First-principles data

According to DFT-r2SCAN, Rh2PtTe2 (space group Ibam) has a Rh-site V_zz of 5.29 ×10²¹ V/m², an asymmetry parameter of the electric field gradient at Rh of 0.29, a Te-site V_zz of -17.6 ×10²¹ V/m² and an asymmetry parameter of the electric field gradient at Te of 0.31.
At the r²SCAN+rVV10 level, C2H6Cd3I6N2O2 (space group Pnnm) shows a C-site V_zz of 4.17 ×10²¹ V/m², an asymmetry parameter of the electric field gradient at C of 0.53, an O-site V_zz of -11.0 ×10²¹ V/m², an asymmetry parameter of the electric field gradient at O of 0.84, a magnitude of the O quadrupole coupling constant of 6.80 MHz and a highest O NQR frequency of 1.84 MHz.
According to DFT-r2SCAN, La2PtAu2 (space group C2/m) has a La-5d N(E_F) per eV per La atom of 0.80, a La-4f N(E_F) per eV per La atom of 0.080, a Pt-5d N(E_F) per eV per Pt atom of 0.11 and an Au-5d N(E_F) per eV per Au atom of 0.048.
At the DFT-r2SCAN level, Zn2Au (space group I4/mmm) shows a color coordinate L* of 86, a colour parameter a* of 11, a b* value of 4 and a C*_ab of 12.
At the r²SCAN shifted to the HSE06 gap level, CuTbS2 (space group P21/c) shows a zero-frequency electronic refractive index of 2.79, a high-frequency dielectric constant of 7.79, a real part of the complex refractive index at 589 nm of 3.10, a birefringence Δn at long wavelengths of 0.092, a birefringence at 589 nm of 0.172 and a threshold energy for direct absorption of 1 per micrometer of 2.24 eV.
At the r²SCAN shifted to the HSE06 gap + spin-orbit coupling level, SnBi4S7 (space group P-3m1) shows a calculated absorption edge offset above E_g of 0.26 eV, a threshold energy for direct absorption of 10 per micrometer of 1.40 eV, a direct absorption coefficient at 589 nm of 29 per μm and a maximum theoretical PV efficiency for a 0.5-micrometer-thick absorber (direct absorption only) of 13.3 %.
At the r²SCAN+rVV10 level, La3AuN (space group Pnma) shows a free-carrier plasma frequency of 2.53 eV, a root-mean-square Fermi velocity of 3.34 ×10⁵ m/s, a product of electrical resistivity ρ and carrier mean free path λ of 27.4 ×10⁻¹⁶ Ω m², a minimum plasma energy ħω_p of 2.25 eV, an ω_p,max of 2.81 eV and a resistivity–mean free path product along the best axis of 23.7 ×10⁻¹⁶ Ω m².
At the DFT-r2SCAN level, Ta2W2Ru (space group I4/mmm) shows a ρ × λ (worst axis) of 15.3 ×10⁻¹⁶ Ω m².
According to r²SCAN+rVV10, YAg2LiBr6 (space group R-3) has an energy above hull (E_hull) of 18 meV/atom, an energy of cohesion of 3.47 eV/atom and a density ρ of 4.89 g cm⁻³.
According to DFT-r2SCAN, CaAl2Si2O7(OH)2·H2O (space group Cmcm) has a n(Al 3p) per atom summed over filled states of 0.7, an aluminum 3p band centre (filled states only, valence band top at zero) of -4.14 eV, a n(H 1s) per atom summed over filled states of 0.3, a hydrogen 1s band centre (filled states only, valence band top at zero) of -6.63 eV, a n(Si 3p) per atom summed over filled states of 0.9 and a silicon 3p band centre (filled states only, valence band top at zero) of -4.25 eV.
According to DFT-r2SCAN, Zn3Cu7Ni2 (space group I4/mmm) (remark: metallic, and in good metals electrons carry most of the heat) has a ratio of bulk modulus to shear modulus of 2.87, a longitudinal sound velocity v_L of 5.09 km s⁻¹, a transverse speed of sound of 2.48 km s⁻¹, a v_m of 2.79 km s⁻¹, a Θ_D of 366 K and a glass limit of κ_lat of 1.1 W m-1 K-1.
At the PET-OMat-S (machine-learned potential) level, WCo3Si5 (space group I-4m2) shows a lowest zone-center optical phonon frequency (negative if imaginary) of 119.5 cm-1.
At the r²SCAN+rVV10 level, amorphous Hf82Y10La8 oxide (remark: a learned potential made the glass; this method failed its lab check; its conductivities tend to be low) shows a thermal conductivity (Allen-Feldman, 300 K) of 0.834 W m-1 K-1 and a thermal diffusivity α at 300 K of 0.334 mm²/s.
According to r²SCAN+rVV10 shifted to the HSE06 gap, ordered Mg0.5Zn0.5Te (space group R3m) has a zero-frequency electronic refractive index of 2.49, a high-frequency dielectric constant of 6.21, a real part of the complex refractive index at 589 nm of 2.71, a birefringence Δn at long wavelengths of 0.022, a birefringence at 589 nm of 0.057 and a threshold energy for direct absorption of 1 per micrometer of 2.39 eV.
At the r²SCAN+U+rVV10 level, MnCo2O6 (space group Cmce) shows a magnetization of 0.38 T.
At the DFT-r2SCAN level, Ba3CdNb2O9 (space group P-3m1) shows an energy above hull (E_hull) of 0.0 meV/atom, an energy of cohesion of 6.01 eV/atom and a density ρ of 6.49 g cm⁻³.